Computed values

r2SCAN+rVV10 predicts that ZnSnSbP (Cc) (at 300 K) has an a-axis lattice thermal conductivity of 13 W/mK, a LTC along the b-axis of 13 W/mK and a lattice thermal conductivity along the c axis of 14 W/mK.
r2SCAN gives Mg₂Zn₃SeS₄ (I4̄m2) (at 300 K) a lattice thermal conductivity of 13 W/mK, an isotope-pure lattice thermal conductivity (LTC) of 14 W/mK, a phonon thermal conductivity κph in grains of size 100 nm of 6.5 W/mK, a lattice heat diffusivity of 7.6 mm²/s, a CV of 1.74 MJ/(m³ K) and a heat-capacity-weighted relative anharmonic linewidth (% of phonon frequency) of 1.3.